Simulation summary

1. HgCdTeSe (R3m), Li substituting for Hg, growth conditions most conducive to defect formation: r2SCAN+rVV10 with HSE06 band edges formation energy with the Fermi level at midgap 0.31 eV
2. LaPtAgAl5 (Imm2): DFT (r2SCAN) reflectance at 450 nm 60 %, reflectance at 550 nm 61 %, reflectance at 633 nm 58 %, reflectance at 650 nm 58 %
3. Cs2RbAuF6 (Fm-3m): DFT (r2SCAN) d_NN(Au–F) 2.11 Å, d_NN(Rb–F) 2.63 Å, d_NN(Cs–F) 3.36 Å
4. CsHgCoH6 (P312), at 3 GPa: hybrid DFT (HSE06) lattice parameter a 4.708 Å, unit-cell parameter c 6.009 Å, ρ 5.737 g/cm3, average distance from each atom to its closest neighbor 1.718 Å, Hg-site bond length averaged over the 6 nearest neighbours 2.031 Å
5. Ba2PdPtIn4 (Amm2): DFT (r2SCAN) real permittivity ε′ at 633 nm -3.0, optical dielectric constant (imaginary part, 633 nm) 14
6. ZnGaVO4 (C2/m): r2SCAN+U absolute value of the nuclear quadrupole coupling constant of vanadium 10.6 MHz, position of the highest-frequency peak in the vanadium NQR spectrum 2.23 MHz
7. YCoRuGe2 (I-4m2): rev-vdW-DF2 (remark: doubtful: it includes the strain energy of another functional's geometry) enthalpy of formation -0.62 eV atom⁻¹
8. a-Te61Si14Ge13Se12: r2SCAN+rVV10 (remark: a learned potential made the glass) mass density 4.874 g/cm3, tensile modulus 18.081 GPa, mean number of nearest neighbours 2.593, avg. bond length 2.581 Å, ΔE_form -0.018 eV atom⁻¹
9. RbK4CuAs2 (P63/mmc): r2SCAN+rVV10 electron density-of-states effective mass 0.26 m0, effective density of states at the conduction band edge at 300 K 3.4e+18 cm⁻³, energy distance from the lowest conduction band to the next 0.82 eV, hole mass 4.5 m0, density of states effective mass of holes 13 m0, effective density of states in the valence band at 300 K 1.2e+21 cm⁻³
10. YCo2B2C (I4/mmm): DFT (r2SCAN) modulus of elasticity in shear 86.7 GPa, tensile modulus 226 GPa, ν 0.30, ρ 6.20 g/cm3, inverse volume compressibility 190 GPa, A^U 0.49
11. TiAl2 (Cmmm): DFT (r2SCAN) C44 110 GPa, C55 106 GPa, C66 89.4 GPa
12. carbon (Fd-3m), S–vacancy pair: hybrid DFT (HSE06) total spin moment for q = 0 0 Bohr magnetons, total spin moment for q = -1 1 Bohr magnetons, total spin moment for q = -2 0 Bohr magnetons
13. VS3 (P21/m), at 600 K: r2SCAN+rVV10 frequency at 50% cumulative lattice thermal conductivity 73 cm^-1, frequency at 90% cumulative lattice thermal conductivity 168 cm^-1
14. LiMnScTi3O8 (R3m), double counting: following, bands: pbesol, kelvin: 600: PBEsol+DMFT at 600 K (remark: with mostly assumed scattering) DMFT power factor in the paramagnetic state at 600 K 1.2 μW/(cm K²), paramagnetic DMFT electronic thermal conductivity at 600 K 3.2 W/(m K)
15. TiNbO4 (I41md): PBEsol+U (remark: signs depend on the cell's orientation) piezoelectric modulus e15 -1.35 C m⁻², piezoelectric modulus e31 0.03 C m⁻², piezoelectric modulus e33 -0.41 C m⁻²
16. BaCu6Ge2S8 (Pbcm): r2SCAN shifted to the HSE06 gap refractive index at 589 nm for light polarized along a 3.15, b-axis refractive index at 589 nm 2.99, refractive index n_c at 589 nm 3.09
17. GdYH2O2 (I-42d), temperature: 300: DFT (r2SCAN) (remark: without scattering by spins) lattice thermal conductivity along the most conductive direction at 300 K (BTE, r2SCAN) 20.60 W/(m K), r2SCAN-BTE orientationally averaged lattice thermal conductivity at 300 K in the isotopically pure limit 20.68 W/(m K), aa component of the lattice thermal conductivity tensor at 300 K (BTE with r2SCAN force constants) 20.39 W/(m K), κ_ph(300 K) parallel to b from the Peierls–Boltzmann equation at the r²SCAN level 20.39 W/(m K), c-axis κ_lat at 300 K from first-principles Boltzmann transport (r²SCAN) 20.60 W/(m K)
18. CaZn3SeTe3 (R3m), at 2 gigapascals: DD-RSH-CAM computed lowest direct band-gap energy E_dir 2.921 eV
19. CuZn2InSe4 (I-42m), Zn on the In site: r2SCAN with HSE06 band edges (remark: further charges may be stable) trap level E_t − E_v (0/−) 0.23 eV, trap depth E_c − E_t (0/−) 1.20 eV
20. bismuth monochloride (P-3m1): optB86b-vdW magnetic moment 0.00 Bohr magnetons per atom
21. MnSc2Se2S2 (Cm), at 300 K: DFT (r2SCAN) upper cut-off frequency enclosing 50% of the integrated spectral thermal conductivity κ(ω) for 100 nm grains 65 cm^-1, upper cut-off frequency enclosing 90% of the integrated spectral thermal conductivity κ(ω) for 100 nm grains 204 cm^-1
22. La2IrAgGe4 (Amm2): DFT (r2SCAN) imaginary part of the interband dielectric function at 3 eV 13, imaginary part of the interband dielectric function at 5 eV 9.5
23. V72ZnGe23N24 (Fmm2): DFT (r2SCAN) computed bandgap energy 0.00 eV
24. Y6Si2Se3S (C2/m): DFT (r2SCAN) D(E_F) 0.29 per eV per atom